| Formula | Symmetry | Case | Method | Result |
|---|---|---|---|---|
| Sn₂SiGe₂ | R3m | at 2 gigapascals | r2SCAN | volume 26.1 Å³/atom |
| CaSc2ZrO6 | R-3 | - | PBEsol | lowest optical phonon at the zone centre (negative if imaginary) 155.5 cm⁻¹ |
| EuCu(SeO₃)₂ | C2/c | - | r2SCAN+U | nearest neighbours (Se–O) 1.69 Å; nearest neighbours (Cu–O) 2.01 Å; nearest neighbours (Eu–O) 2.48 Å |
| SiC₂O₄ | C2/c | - | r2SCAN+rVV10 | volume 12.8 Å³/atom |
| FeCo₂Ga₄ | I4/mmm | - | r2SCAN with spin–orbit coupling | orbital moments (spins along c, Co) 0.051 μB; orbital moments (spins along a, Co) 0.047 μB |
| La₃Zn₃Al₂ | Cmcm | - | r2SCAN | formation energy -0.43 eV/atom |
| Sr₂GaVO₆ | Fm3̄m | - | r2SCAN | static dielectric constant 58.1 |
| rhombohedral PtCoO₂(011̄2) grown on tetragonal TiAlN₂(110) [rock salt (100)] | - | - | r2SCAN+rVV10 | work of separation 2.87 J/m²; shortest distance across 1.83 Å; contact potential 2.62 eV |
| Cs₃Li₂GaMo₄O₁₆ | I4̄2d | - | HSE06 | calculated least direct gap 5.74 eV; calculated band gap with spin-orbit coupling 5.73 eV |
| SrAl2S4 | Fddd | at 300 K | r2SCAN | median speed (heat carriers along the best direction) 2.2 km/s; median lifetime (heat carriers along the best direction) 17 ps |
| MnZnS₂ | P4̄m2 | - | MGGAC | calculated band gap 2.47 eV |
| Sc₃Os₄In | Im3̄m | - | r2SCAN | shear modulus 78 GPa; Young's modulus 205 GPa |